First-principles data

KAgBeF4 in I-4 | r2SCAN+rVV10 | mean atomic volume 14.5 Å³ per atom
RePoS in F-43m | r²SCAN | mean atomic volume 23.1 Å³ per atom